With r²SCAN+rVV10, we obtain for Na3Ce2NpTe6 (C2/m) a magnetic moment on the cerium atom of 1.06 μ_B and a magnetic moment on the neptunium atom of 3.82 μ_B. With r²SCAN+rVV10, we obtain for BaDyCuTe3 (Cmcm) (at 300 K) a cubic-to-harmonic force ratio in percent at classical thermal displacements of 21, a percent of heat-carrying phonon scattering due to four-phonon processes of 12 and a coherence contribution to lattice thermal conductivity in percent of 8. With r²SCAN+rVV10, we obtain for rhombohedral PbSiC<sub>2</sub> (No. 160) (in the GeSiC<sub>2</sub> lattice) a near-Fermi-level density of states (DOS, window half-width ≈ 0.2 eV) of 0.318 states/eV per atom. Calculations on monoclinic GeAs (C2/m) with r²SCAN and r²SCAN+rVV10 yield an electronic part of the relative permittivity (ε<sub>el</sub>) of 13.1, an ionic dielectric constant ε<sub>ion</sub> of 0.82, a RI of 3.62, an optical birefringence of 0.228, a sub-bandgap reflectance of 0.321 and an optical polarizability of 9.02 Å³ per formula unit. Calculations on tetragonal Sr<sub>3</sub>PbSe<sub>4</sub> (No. 123) (-1% (001) biaxial strain) with DFT (PBEsol) yield a lowest zone-centre optic mode frequency (negative when imaginary) of 36.28 cm-1. With HSE06 with spin–orbit coupling, we obtain for wurtzstannite Cu<sub>2</sub>CdGeS<sub>4</sub> a relaxation-time-normalized electrical conductivity of the undoped crystal at 900 K of 0.00017 ×10¹⁸ per Ω m s. With hybrid DFT (HSE06), we obtain for CoWMo6 (C2/m) (remark: not the ground state) a near-Fermi-level density of states (DOS, window half-width ≈ 0.4 eV) of 0.461 states/eV per atom, a spin polarization around the Fermi energy of 0.17 %, a highest phonon frequency at q = 0 for the cell used in the calculation of 270.8 cm-1 and a maximum site-projected spin moment of 2.105 μ_B. Calculations on monoclinic ScGeTe<sub>3</sub> (No. 11) with r²SCAN+rVV10 yield a N(E<sub>F</sub>) of 0.37 per eV per atom. With DFT (r2SCAN), we obtain for rhombohedral Y<sub>4</sub>In<sub>3</sub> (No. 148) a net spin moment of 0.00 Bohr magnetons per atom. Calculations on the Pt<sub>Si</sub>-Si<sub>i</sub> complex in diamond cubic Si with DFT (r2SCAN) (remark: Pt_Si–Si_i(0) has rearranged away from the named sites) yield an E<sub>b</sub> ((Pt<sub>Si</sub>–Si<sub>i</sub>)<sup>0</sup> from Pt<sub>Si</sub><sup>0</sup> + Si<sub>i</sub><sup>0</sup>, energy released on pairing) of 3.47 eV. Calculations on hexagonal CsNaSe (No. 187) with SCAN yield an enthalpy of formation of -1.21 eV atom⁻¹. With hybrid DFT (HSE06), we obtain for V<sub>S</sub> in K2NiF4-type Ba<sub>2</sub>ZrS<sub>4</sub> (Wyckoff position 4e at (0, 0, 0.16)) (remark: further charges may be stable; The perfect crystal gains by a distortion that a defect or a carrier set off in another calculation, so it is probably unstable at 0 K, and these numbers are for the undistorted form) a (2+/+) charge transition level above the VBM of 1.34 eV, a (2+/+) charge transition level below the CBM of 0.01 eV, a (+/0) charge transition level above the VBM of 1.36 eV and a (+/0) charge transition level below the CBM of 0.00 eV. Calculations on triclinic Cr<sub>3</sub>Sb(PO<sub>4</sub>)<sub>6</sub> (No. 1) with r²SCAN+U yield a net spin magnetic moment including spin–orbit interaction of 5.00 μB per formula unit. Calculations on tetragonal LaPdAuSi<sub>2</sub> (No. 119) with DFT (r2SCAN) yield a ρ × λ (worst axis) of 16.3 ×10⁻¹⁶ Ω m². With r²SCAN, under hydrostatic pressure, we obtain for orthorhombic Ag<sub>3</sub>VO<sub>4</sub> (No. 18) a bulk modulus K under hydrostatic loading of 72 GPa. Calculations on Ta<sub>Cd</sub> in trigonal Ba<sub>3</sub>CdTa<sub>2</sub>O<sub>9</sub> (No. 164) (optimal growth conditions for forming the defect) with r²SCAN with HSE06 band edges (remark: further charges may be stable) yield a formation energy with the Fermi level at midgap of -2.09 eV.